Formula & Symmetry & Method & Result \\
\hline
LaZr9O20 & P1, no. 1 & r2SCAN & volume of the conventional unit cell (30 atoms) 355.8 Å³ \\
Ti2Ir2RhPt3 & Fmmm & PET-MAD-S 1.6 (machine-learned potential) & volume of the conventional unit cell 465.2 Å³; number of atoms in the cell 32 \\
ZnHgSn2P3Sb & P1, no. 1 & PET-OMAD-S (machine-learned potential) & volume of the conventional unit cell 203.9 Å³; number of atoms in the cell 8 \\
rock-salt tin telluride & Fm-3m, no. 225 & r2SCAN+SOC & volume of the conventional unit cell 257.7 Å³; number of formula units Z 4 \\